PET-OMAD-S (machine-learned potential) run on LiTiPdAl (F-43m, #216) finished: lowest Γ-point phonon frequency excluding acoustic modes (imaginary reported as negative) = 196.6 cm⁻¹, average κL at 300 K = 9.888 W/(m·K), average κL at 300 K (isotopically pure) = 10.37 W/(m·K)
WC run on BaMgPH (P63mc, #186) finished: lowest Γ-point phonon frequency excluding acoustic modes (imaginary reported as negative) = 69.13 cm⁻¹
PET-OMat-S (machine-learned potential) run on CaMgAgY (F-43m, #216), under uniaxial strain of +3.6% in the [110] direction, other dimensions fixed finished: lowest Γ-point phonon frequency excluding acoustic modes (imaginary reported as negative) = 49.11 cm⁻¹
PET-OMAD-S (machine-learned potential) run on alpha-quartz GeO2 (P3121), +1.5% biaxial strain in the (0001) plane finished: lowest Γ-point phonon frequency excluding acoustic modes (imaginary reported as negative) = 111.6 cm⁻¹
DFT-r2SCAN run on Sc3In2GaN6 (P3m1, #156) finished: lowest Γ-point phonon frequency excluding acoustic modes (imaginary reported as negative) = 58.04 cm⁻¹, relative permittivity εr (electronic contribution, averaged over directions) = 6.256, long-wavelength refractive index n∞ averaged over polarisation directions = 2.501
rVV10 run on GaAsSe4 (P-42c, #112) finished: lowest Γ-point phonon frequency excluding acoustic modes (imaginary reported as negative) = 37.31 cm⁻¹
DFT-PBEsol run on PbGe2Si5 (Cm, #8) finished: lowest Γ-point phonon frequency excluding acoustic modes (imaginary reported as negative) = 42.03 cm⁻¹
DFT-HSE06 run on CaSc2Pd3 (P4/mmm, #123), using the CaSc2Ni3 cell parameters finished: lowest Γ-point phonon frequency excluding acoustic modes (imaginary reported as negative) = 76.85 cm⁻¹
DFT-HSE06 run on CaRuRhAs2 (I-4m2) finished: lowest Γ-point phonon frequency excluding acoustic modes (imaginary reported as negative) = 124.6 cm⁻¹
DFT-r2SCAN run on MgTa2O6 (P42/mnm, #136), uniaxial [110] strain of +1.6% finished: lowest Γ-point phonon frequency excluding acoustic modes (imaginary reported as negative) = -30.10 cm⁻¹
DFT-r2SCAN run on Hf2Si (I4/mcm), +1% uniaxial strain along [110] finished: lowest Γ-point phonon frequency excluding acoustic modes (imaginary reported as negative) = 107.6 cm⁻¹
PET-OMat-S (machine-learned potential) run on BaSrZnP2 (Cmc21) finished: lowest Γ-point phonon frequency excluding acoustic modes (imaginary reported as negative) = 56.55 cm⁻¹, average κL at 300 K = 1.029 W/(m·K), average κL at 300 K (isotopically pure) = 1.032 W/(m·K)